DFT results

* Nb2S5 (P2/m): GGA-PBE cell volume (7 atoms) 177.0 Å³, volume per atom 25.28 Å³
* CsNaCl2 (R-3m): GGA-PBE cell volume V (hexagonal axes) 388.6 Å³, number of formula units Z 3
* SiS (C2/m): LDA volume of the unit cell 176.2 Å³, number of atoms in the cell 8
* K2HgGeS4 (I-42m): r²SCAN unit cell volume 398.9 Å³, number of formula units Z 2
* Th7Rh3 (P63mc): BEEF-vdW volume of the conventional unit cell 556.6 Å³, number of formula units Z 2, volume per atom 27.83 Å³
* Pt3ZnPbSb (P1): SevenNet-l3i5 (machine-learned potential) (remark: doubtful: it relaxed to a cell whose proportions differ from the given one's by over 8%) unit cell volume 485.3 Å³, number of atoms in the cell 24, volume per atom 20.22 Å³
* YPd5Se (P4/mmm): MACE-MPA-0 (machine-learned potential) unit cell volume (7 atoms) 124.8 Å³
* NaOsO3 (R-3c): r²SCAN conventional cell volume (hexagonal axes) 327.3 Å³, number of atoms in the cell 30
* Pb5STe4 (R3m): MACE-MPA-0 (machine-learned potential) (remark: doubtful: it relaxed to a cell whose proportions differ from the given one's by over 8%) unit cell volume (hexagonal axes, 30 atoms) 1326 Å³, volume per atom 44.19 Å³
* Hf2ZrC3 (Cmmm): SevenNet-l3i5 (machine-learned potential) conventional cell volume 306.6 Å³, number of formula units Z 4
* arsenopyrite-type RuSbTe (P21/c): r2SCAN+rVV10 cell volume 266.2 Å³, number of atoms in the cell 12
* LaAuSb2 (P4/nmm): r²SCAN unit cell volume (8 atoms) 212.1 Å³, volume per atom 26.52 Å³
* Mo2O5Cl2 (C2/m): r2SCAN+D4 volume of the conventional unit cell (Z = 2) 326.2 Å³, volume per atom 18.12 Å³
* Sr3Ga2As4 (C2/c): r²SCAN unit cell volume 976.1 Å³, number of atoms in the cell 36
* HfNbC2 (R-3m): MACE-MPA-0 (machine-learned potential) volume of the conventional unit cell (hexagonal axes, 12 atoms) 142.9 Å³
* RuNi4Al5 (P4/m): GGA-PBEsol cell volume (10 atoms) 120.6 Å³
* MgPd14Pt (P4/mmm): r²SCAN unit-cell volume 240.3 Å³, number of formula units Z 1, volume per atom 15.02 Å³
* BaZnO2 (P3121): r²SCAN cell volume (Z = 3) 201.5 Å³
* CaMgLa4Se6 (P2/m): r²SCAN volume of the conventional unit cell 322.8 Å³, number of formula units Z 1, volume per atom 26.90 Å³
* InGa2Al3As6 (P3m1): LDA volume of the conventional unit cell (12 atoms) 277.4 Å³, volume per atom 23.11 Å³
* SnMgO2 (P4mm): PBE+D3(BJ) volume of the conventional unit cell 68.36 Å³, number of formula units Z 1, volume per atom 17.09 Å³
* PdNi (Pm-3m): GGA-PBEsol unit cell volume 25.27 Å³, number of atoms in the cell 2, volume per atom 12.63 Å³
* La3Sc (Pm-3m): r²SCAN volume of the unit cell 135.2 Å³, number of formula units Z 1
* CsRu2S2 (I4/mmm): r2SCAN+rVV10 unit-cell volume (Z = 2) 211.7 Å³, volume per atom 21.17 Å³
* BaInGeF (P4/nmm): r2SCAN+rVV10 unit cell volume (8 atoms) 189.4 Å³, volume per atom 23.67 Å³
* CoRh3O6 (C2): r2SCAN+U volume of the unit cell 417.2 Å³, number of formula units Z 4
* MnFe2Ni3 (C2/m): GGA-PBEsol (remark: doubtful) volume of the unit cell 127.9 Å³, number of formula units Z 2
* Sc3MgGa2 (P4/mmm): r²SCAN cell volume (6 atoms) 119.7 Å³
* Ni4CuAgAl6 (C2/m): SOGGA unit cell volume 300.6 Å³, number of formula units Z 2
* Ag2ZnSiSTe3 (Cm): B3LYP unit cell volume 468.3 Å³, number of formula units Z 2
* TlSnBi (Imm2): r²SCAN unit cell volume 188.3 Å³, number of atoms in the cell 6
* SrZn3As3 (P63/m): r2SCAN+rVV10 unit cell volume (Z = 2) 342.9 Å³, volume per atom 24.49 Å³